DFT results

lead cadmium telluride (PbCd$_{3}$Te$_{4}$) (#160) by r2SCAN => unit cell volume (hexagonal axes) 913.1 Å³, number of formula units Z 3
RbCrS$_{2}$O$_{8}$ (#147) by MACE-MPA-0 (machine-learned potential) => conventional cell volume (Z = 1) 177.4 Å³
cubic dimagnesium stannide by PBE+D3 => unit-cell volume 306.7 Å³, number of formula units Z 4, volume per atom 25.56 Å³
lanthanum manganese fluoride (LaMnF$_{6}$) (#2) by r2SCAN+U => unit cell volume 433.6 Å³, number of atoms in the cell 32
Hg$_{2}$Zn$_{4}$S$_{2}$Te$_{3}$Se (#8) by Stillinger-Weber (force field) => volume of the conventional unit cell 624.3 Å³, number of atoms in the cell 24
CdSe (P3221) by rVV10 => conventional cell volume 155.7 Å³, number of atoms in the cell 6, volume per atom 25.96 Å³
radium lanthanum bismuth oxide (Ra$_{2}$LaBiO$_{6}$) (#146) by r2SCANh => unit cell volume (hexagonal axes) 557.1 Å³, number of formula units Z 3
Co2TaSi2 (I4/mmm) by LDA => conventional cell volume (Z = 2) 121.8 Å³
Mn-Pd-Li compound MnPd$_{2}$Li (#225) by PBEsol => unit cell volume 219.2 Å³, number of atoms in the cell 16
cobalt beryllium silicide (Co$_{4}$Be$_{11}$Si$_{3}$) (#156) by r2SCAN => volume of the conventional unit cell 153.7 Å³, number of formula units Z 1, volume per atom 8.540 Å³
CsSbOF4 (Imma) by r2SCAN => volume of the unit cell (28 atoms) 537.3 Å³, volume per atom 19.19 Å³
Sr2Au2Bi (P4/mbm) by r2SCAN => volume of the conventional unit cell (Z = 2) 286.7 Å³
NaOH (caustic soda) (#14) by r2SCAN+rVV10 => unit cell volume 114.7 Å³, number of atoms in the cell 12
dysprosium gallium arsenide (Dy$_{2}$Ga$_{2}$As) (#194) by r2SCAN => unit cell volume (Z = 2) 221.0 Å³
Ag$_{2}$ZnAsSeS$_{3}$ (#1) by PBEsol => volume of the unit cell 178.8 Å³, number of atoms in the cell 8
La$_{4}$PdPS$_{2}$ (#10) by HISS => unit cell volume 213.7 Å³, number of formula units Z 1, volume per atom 26.71 Å³
Ca3Y3Bi2Te4 (P-3m1) by rev-vdW-DF2 => volume of the unit cell (12 atoms) 371.5 Å³
Rb2LiCu5Se6 (P-4m2) by r2SCAN => volume of the unit cell 317.9 Å³, number of atoms in the cell 14, volume per atom 22.71 Å³
Sn$_{3}$GeSi (#160) by PBE => conventional cell volume (hexagonal axes) 913.3 Å³, number of formula units Z 6
CSi$_{7}$ (#160) by PBE => unit cell volume (hexagonal axes) 430.1 Å³, number of atoms in the cell 24
Ta2VCN2 (Cm) by PBEsol => unit cell volume (Z = 2) 121.7 Å³
CsLiFeS2 (C2/m) by r2SCAN => volume of the conventional unit cell (20 atoms) 461.2 Å³
B2 AlY by PBEsol => unit cell volume (Z = 1) 45.29 Å³
lithium manganese tin oxide (Li$_{4}$Mn$_{5}$Sn$_{3}$O$_{16}$) (#8) by PBE+U => volume of the conventional unit cell 638.4 Å³, number of formula units Z 2, volume per atom 11.40 Å³
Zr-Mo-Cu compound Zr$_{2}$MoCu (#225) by LDA => cell volume (16 atoms) 272.5 Å³
Y2NiPtSb2 (P-4m2) by RPBE => cell volume 139.6 Å³, number of atoms in the cell 6, volume per atom 23.27 Å³
Mg2PtAu4 (I4/mmm) by r2SCAN => volume of the unit cell 254.4 Å³, number of atoms in the cell 14
La$_{5}$As$_{4}$Se (#139) by r2SCAN+rVV10 => cell volume 583.0 Å³, number of formula units Z 2, volume per atom 29.15 Å³
MAX-phase Ti$_{2}$GeC by r2SCAN => unit cell volume 106.4 Å³, number of formula units Z 2, volume per atom 13.30 Å³
GaAlNP (P3m1) by PBEsol => unit cell volume (8 atoms) 124.1 Å³
V-In-Ga compound V$_{10}$InGa (#12) by SG4 => unit cell volume (24 atoms) 329.6 Å³
Na$_{2}$PbSn(SO$_{4}$)$_{3}$ (#198) by r2SCAN => volume of the conventional unit cell (76 atoms) 1088 Å³